Computed values

[r²SCAN+U+rVV10] KSn2VCl8 (P-1): E_form = -1.44 eV atom⁻¹